{"formula": "hexagonal HfGa2CdO6", "sg": "No. 187", "xc": "r²SCAN+rVV10", "remark": "doubtful: it includes the strain energy of another functional's geometry", "formation enthalpy [eV per atom]": -1.95}
{"formula": "orthorhombic VBa2N3", "sg": "No. 64", "case": "substitutional silicon impurity at the vanadium site", "xc": "r²SCAN with HSE06 band edges", "remark": "further charges may be stable", "0–0 transition energy for electron capture starting from charge state 0 [eV]": 1.73, "dFC (electron capture, initial charge state 0) [eV]": 0.47, "mean phonon energy of the q → q − 1 electron-capture transition with q = 0 [meV]": 57, "lower-bound Huang-Rhys factor for capture of an electron by the defect with charge 0": 8.2, "classical barrier for electron capture by multiphonon emission at a center of charge 0 [eV]": 0.85, "emission peak energy for radiative electron capture in charge state 0 [eV]": 1.26}
{"formula": "KMnIrO6", "sg": "P312", "xc": "r²SCAN", "volume [Å3/atom]": 14.6}
{"formula": "RhO2", "sg": "I4/m", "xc": "PBEsol", "ρ_calc [g/cm3]": 5.84, "signed distance to the hull of all other phases (positive above) [meV/atom]": 93, "density of states at the Fermi level [per eV per atom]": 0.61, "observed": "RhO2 (P42/mnm): density 7.2 g/cm³"}
{"formula": "hexagonal Ti2ScB4C(0001) surface", "sg": "No. 194", "xc": "r²SCAN", "specific surface energy [J/m2]": 3.56}
{"formula": "tetragonal Mg2PuH7", "sg": "No. 92", "xc": "r²SCAN", "volume [Å3/atom]": 8.8}
{"formula": "HgB2F6", "sg": "C2/c", "xc": "r²SCAN+rVV10", "E_above_hull [meV/atom]": 72, "cohesive energy per atom [eV per atom]": 4.68, "ρ_calc [g/cm3]": 3.66, "E_form (SOC) [eV per atom]": -2.598}
{"formula": "WB2", "sg": "Pmmn", "xc": "PBEsol", "remark": "without LO-TO splitting", "highest optical phonon frequency at Γ [1/cm]": 791}
{"formula": "orthorhombic Ni2Nb3Ta", "sg": "No. 38", "case": "biaxial ε∥ = -2.4%, (100) plane", "xc": "r²SCAN", "lowest ω_opt(Γ) (< 0 if imaginary) [1/cm]": 118.1}
{"formula": "hexagonal aluminum monotelluride (AlTe)", "sg": "No. 194", "xc": "HSE06", "theoretical minimum vertical gap between the valence and conduction bands [eV]": 2.47}
{"formula": "hexagonal GaPtSc", "sg": "No. 194", "xc": "BEEF-vdW", "formation enthalpy [eV per atom]": -1.00}
{"formula": "tetragonal ZnNiLaN", "sg": "No. 129", "xc": "r²SCAN", "worst-axis ρ0λ [×10⁻¹⁶ Ω m²]": 59.4}
{"formula": "tetragonal Ga3Ta", "sg": "No. 139", "case": "holes in the valence band", "xc": "HSE06+SOC", "Seebeck coefficient (1e+18 cm⁻³ doping, 900 K) [μV K⁻¹]": -16, "Seebeck coefficient (1e+19 cm⁻³ doping, 900 K) [μV K⁻¹]": -16, "Seebeck coefficient (1e+20 cm⁻³ doping, 900 K) [μV K⁻¹]": -12, "Seebeck coefficient (1e+21 cm⁻³ doping, 900 K) [μV K⁻¹]": 28}
{"formula": "zinc-blende gallium phosphide", "sg": "No. 216", "case": "defect pair of a substitutional oxygen impurity at the phosphorus site and a vacant phosphorus site", "xc": "HSE06", "remark": "the host may rearrange around O_P–v_P(0); O_P–v_P(-1) can rearrange into a lower defect; the host may rearrange around O_P–v_P(-1); O_P–v_P can rearrange into a lower defect", "trap level Et − Ev (1−/0) [eV]": 1.40, "trap depth Ec − Et (1−/0) [eV]": 0.84}
{"formula": "monoclinic Np2PaNa3Te6", "sg": "No. 12", "xc": "r²SCAN+rVV10", "worst-axis ρ0λ [×10⁻¹⁶ Ω m²]": 165, "current spin polarization [%]": 100}
{"formula": "tetragonal ZnRu2Ta", "sg": "No. 123", "xc": "r²SCAN", "remark": "metallic, and in good metals electrons carry most of the heat", "Pugh's ratio B/G": 2.28, "P-wave velocity VP [km s⁻¹]": 5.45, "transverse acoustic velocity [km s⁻¹]": 2.87, "average sound velocity [km s⁻¹]": 3.21, "Debye temperature θD [K]": 392, "minimum lattice thermal conductivity [W/m-K]": 1.0}